DFT results

Q: What does r2SCAN give for ordered LaSn0.25Ge0.75 (#8) (-3% (010) biaxial strain, out-of-plane dimension fixed)?
A: The lowest optical phonon at the zone centre (negative if imaginary) is 64.90 cm⁻¹.

Q: What does MACE-MPA-0 (machine-learned potential) give for hexagonal Mn3Ge (P63/mmc) (-2.25% uniaxial strain along [0001])?
A: The lowest optical phonon at the zone centre (negative if imaginary) is 84.65 cm⁻¹.

Task: estimate the PBEsol result for CuYOS (#129) (at 5 GPa).
Answer: lowest optical phonon at the zone centre (negative if imaginary) 74.58 cm⁻¹, mean electronic relative permittivity 7.502, long-wavelength refractive index (mean over directions) 2.739 and birefringence (extraordinary less ordinary index) -0.230

Q: What does MACE-MPA-0 (machine-learned potential) give for Ni2Ir2GeSi (#99)?
A: The lowest optical phonon at the zone centre (negative if imaginary) is 73.51 cm⁻¹.

Q: What does PBEsol give for TaLaCa2Se6 (#148)?
A: The lowest optical phonon at the zone centre (negative if imaginary) is 37.51 cm⁻¹.

Task: estimate the r2SCAN result for CdScLaLi (#216).
Answer: lowest optical phonon at the zone centre (negative if imaginary) 101.0 cm⁻¹

Q: What does PBEsol give for ZnHg2Cd2Se5 (#8)?
A: The lowest optical phonon at the zone centre (negative if imaginary) is 22.70 cm⁻¹.

Task: estimate the MACE-MPA-0 (machine-learned potential) result for Ba4Al6O12Se (I-43m).
Answer: lowest optical phonon at the zone centre (negative if imaginary) 64.23 cm⁻¹

Q: What does PET-OMat-S (machine-learned potential) give for La2Sc2AlN5 (R3m)?
A: The lowest optical phonon at the zone centre (negative if imaginary) is -68.06 cm⁻¹.

Q: What does MACE-MPA-0 (machine-learned potential) give for Ga2Cr (#191)?
A: The lowest optical phonon at the zone centre (negative if imaginary) is 30.75 cm⁻¹.

Task: estimate the SevenNet-l3i5 (machine-learned potential) result for Al4ScAs5 (#82).
Answer: lowest optical phonon at the zone centre (negative if imaginary) 79.80 cm⁻¹

Q: What does PET-OMat-S (machine-learned potential) give for AuScCa2S6 (#225)?
A: The lowest optical phonon at the zone centre (negative if imaginary) is -165.9 cm⁻¹.

Q: What does PET-OMat-S (machine-learned potential) give for FeCaSrBaO5 (#44) (at 8 GPa)?
A: The lowest optical phonon at the zone centre (negative if imaginary) is 95.59 cm⁻¹.

Task: estimate the r2SCAN result for NbHfLuO6 (#163).
Answer: lowest optical phonon at the zone centre (negative if imaginary) 49.17 cm⁻¹, mean electronic relative permittivity 4.516, long-wavelength refractive index (mean over directions) 2.125 and birefringence (extraordinary less ordinary index) -0.239

Q: What does r2SCAN give for Sc3Na2RbSe6 (#8)?
A: The lowest optical phonon at the zone centre (negative if imaginary) is 79.61 cm⁻¹, the mean electronic relative permittivity is 6.031 and the long-wavelength refractive index (mean over directions) is 2.456.

Task: estimate the r2SCAN result for RuCoAl (Cmcm) (-1.6% biaxial strain in the (001) plane).
Answer: lowest optical phonon at the zone centre (negative if imaginary) 61.43 cm⁻¹

Task: estimate the HSE06 result for PbSi3CGe3 (Pmm2) (+1.2% biaxial strain in the (100) plane).
Answer: lowest optical phonon at the zone centre (negative if imaginary) 81.86 cm⁻¹

Q: What does r2SCAN give for CrTaC (#156) (remark: doubtful: the cells may be in different spin or electronic states, so their differences needn't come from the stated change)?
A: The lowest optical phonon at the zone centre (negative if imaginary) is 188.8 cm⁻¹.

Q: What does PBEsol give for Ba3In2As3P (C2) (at 1 GPa)?
A: The lowest optical phonon at the zone centre (negative if imaginary) is 40.04 cm⁻¹.

Task: estimate the EAM (force field) result for Ti2AgAl3 (Cmmm) (-1.5% biaxial strain in the (010) plane) (remark: doubtful: it relaxed to a cell whose proportions differ from the given one's by over 8%).
Answer: lowest optical phonon at the zone centre (negative if imaginary) 96.50 cm⁻¹

Task: estimate the r2SCAN result for In2Te (#63) (+1% (100) biaxial strain).
Answer: lowest optical phonon at the zone centre (negative if imaginary) 19.82 cm⁻¹

In experiments on unstrained Al2TiO5 (Cmcm), the refractive index is 2.06 (at 589 nm, greatest principal value).
Q: What does r2SCAN give for tialite (dialuminium titanium pentaoxide) (uniaxially strained by +2.4% along [010])?
A: The lowest optical phonon at the zone centre (negative if imaginary) is 151.0 cm⁻¹, the mean electronic relative permittivity is 3.862 and the long-wavelength refractive index (mean over directions) is 1.965.

Task: estimate the PBEsol result for NiAg2In (I4/mmm).
Answer: lowest optical phonon at the zone centre (negative if imaginary) 92.00 cm⁻¹

Task: estimate the PBEsol result for In2La3 (#139).
Answer: lowest optical phonon at the zone centre (negative if imaginary) 31.68 cm⁻¹